First-principles data

* hexagonal Sn3Ge3N8 [P-6]: PET-OMat-S (machine-learned potential) unit cell volume 205.2 Å³, number of formula units Z 1
* tetragonal RbNaZn2P2 [P4mm]: MS1 unit-cell volume 138.8 Å³, number of formula units Z 1
* monoclinic Li3FeCr2O6 [C2/m]: r²SCAN unit cell volume (Z = 2) 211.0 Å³, volume per atom 8.790 Å³
* hexagonal MgZnO2 [P-6m2]: PBEsol volume of the unit cell 44.77 Å³, number of formula units Z 1
* rhombohedral In3O4 [R3m]: r²SCAN unit cell volume (hexagonal axes) 1313 Å³, number of atoms in the cell 84
* rhombohedral ZrVMn4 [R3m]: r²SCAN cell volume V (hexagonal axes, 18 atoms) 274.9 Å³
* trigonal CaMgMo2N4 [P-3m1]: r²SCAN cell volume 83.36 Å³, number of formula units Z 1
* rhombohedral NiAlF6 [R-3]: r2SCAN+U cell volume (hexagonal axes, 24 atoms) 261.8 Å³